3C-SiC by DFT-LDA → cell volume V (8 atoms) 81.64 Å³
Sr₂GeO₄ (P2₁/m) by PET-MAD-S 1.6+D3(BJ) (machine-learned potential) → unit cell volume (14 atoms) 215.9 Å³
Mn₂STe (R3m) by GGA-PBE → cell volume V (hexagonal axes) 317.5 Å³, number of formula units Z 3, volume per atom 26.46 Å³
Cd₂HgZnTe₄ (cadmium mercury zinc telluride) (P4̄m2) by r2SCAN meta-GGA → cell volume 268.5 Å³, number of formula units Z 1
calcite-type CrBO₃ by PBE+U → cell volume V (hexagonal axes, Z = 6) 272.7 Å³, volume per atom 9.090 Å³
BaCo₂B₂ (barium cobalt boride) (I4/mmm) by MACE-MPA-0 (machine-learned potential) → unit cell volume (10 atoms) 155.6 Å³, volume per atom 15.56 Å³
intermetallic Ag₈In₃Sn (R3m) by SG4 → unit cell volume (hexagonal axes) 698.8 Å³, number of formula units Z 3
intermetallic Hf₃Zr (P6₃/mmc) by r2SCAN meta-GGA → volume of the conventional unit cell (8 atoms) 181.1 Å³
intermetallic HfAuZn₂ (F4̄3m) by TM → unit cell volume 260.5 Å³, number of formula units Z 4, volume per atom 16.28 Å³
Tl2CoSnTe4 (I-42m) by GGA-PBEsol → volume of the conventional unit cell 471.3 Å³, number of atoms in the cell 16
intermetallic TiCu₂Al (P4/mmm) by rMS-RPBEl → unit cell volume 54.94 Å³, number of formula units Z 1
Al2In2BiAs2Sb (Pmm2) by PBE+D4 → conventional cell volume (8 atoms) 235.3 Å³
SrRu2B2 (Fddd) by r2SCAN meta-GGA → cell volume V 606.8 Å³, number of atoms in the cell 40
CuSiO₃ (Pmn2₁) by r2SCAN+D4 → unit cell volume (10 atoms) 118.3 Å³
AlTi4N3 (P63/mmc) by r2SCAN meta-GGA → volume of the unit cell 180.0 Å³, number of formula units Z 2
TaTe₄ (tantalum telluride) (P4/mcc) by GGA-PBEsol → unit cell volume (10 atoms) 285.1 Å³
intermetallic AgCu₃Al₂ (P3m1) by PET-OMAD-S (machine-learned potential) → unit-cell volume (Z = 1) 81.46 Å³, volume per atom 13.58 Å³
K2NiF4-type Ba₂SnO₄ by PBEsol0 → cell volume V (Z = 2) 222.2 Å³
intermetallic Be₂Ti (P6/mmm) by GGA-PBEsol → unit-cell volume 33.49 Å³, number of atoms in the cell 3
Nb (Im-3m) by GGA-PBE → unit-cell volume (2 atoms) 36.30 Å³, volume per atom 18.15 Å³
In₂Ga₂AlP₅ (indium gallium aluminum phosphide) (R3m) by AM05 → unit cell volume (hexagonal axes, 30 atoms) 669.1 Å³
BaSrZrTaO₆ (I4̄m2) by r2SCAN+D3(BJ)-ATM → unit-cell volume 278.1 Å³, number of atoms in the cell 20
intermetallic TaNbMn₂Co₄ (P4/mmm) by r2SCAN meta-GGA → volume of the conventional unit cell 105.7 Å³, number of atoms in the cell 8, volume per atom 13.21 Å³
YZnGaO₄ (yttrium zinc gallium oxide) (R3m) by r2SCAN meta-GGA → unit cell volume (hexagonal axes) 258.1 Å³, number of formula units Z 3, volume per atom 12.29 Å³
La2Pd2Ag (Cmmm) by GGA-PBEsol → volume of the conventional unit cell 235.3 Å³, number of formula units Z 2, volume per atom 23.53 Å³
Bi₂Te₃ (bismuth telluride) (P3̄m1) by r2SCAN+rVV10 → unit cell volume (5 atoms) 178.3 Å³, volume per atom 35.66 Å³
Zr₂GeSi₃O₁₂ (P2) by MACE-MPA-0+D3(BJ) (machine-learned potential) → unit cell volume 265.2 Å³, number of formula units Z 1
Si₂CGe (P3m1) by GGA-PBEsol → unit-cell volume 60.44 Å³, number of formula units Z 1
intermetallic Rh₇Pt (Fmm2) by PET-OMat-S (machine-learned potential) → cell volume (32 atoms) 458.0 Å³
SrTiSi₂O₇ (Cmcm) by r2SCAN meta-GGA → volume of the conventional unit cell 548.1 Å³, number of atoms in the cell 44, volume per atom 12.46 Å³
Rb₅LiSbAs (R3m) by r2SCAN meta-GGA → conventional cell volume (hexagonal axes, 24 atoms) 945.5 Å³
Th₂H₂Se₃ (Immm) by r2SCAN meta-GGA → conventional cell volume 285.7 Å³, number of formula units Z 2, volume per atom 20.41 Å³